{"formula": "Cl6INb3S", "sg": "#156", "xc": "r2SCAN+rVV10", "energy above the convex hull [meV/atom]": 12, "crystal binding energy relative to isolated atoms [eV atom⁻¹]": 4.50, "theoretical density [g/cc]": 4.16, "formation energy per atom including spin-orbit coupling [eV atom⁻¹]": -1.520}
{"formula": "Ag2AsScSe4", "sg": "#74", "xc": "r²SCAN", "energy above the convex hull [meV/atom]": 62, "crystal binding energy relative to isolated atoms [eV atom⁻¹]": 3.50, "theoretical density [g/cc]": 6.23}
{"formula": "BaCaMgSb2", "sg": "#36", "xc": "r2SCAN+rVV10", "energy above the convex hull [meV/atom]": 0.0, "crystal binding energy relative to isolated atoms [eV atom⁻¹]": 3.53, "theoretical density [g/cc]": 4.47, "formation energy per atom including spin-orbit coupling [eV atom⁻¹]": -1.166}
{"formula": "Ce2O2S", "sg": "#164", "xc": "r²SCAN", "energy above the convex hull [meV/atom]": 0.0, "crystal binding energy relative to isolated atoms [eV atom⁻¹]": 6.70, "theoretical density [g/cc]": 6.02, "measured": "density = 5990 kg/m³, or 5.99 g/cm³"}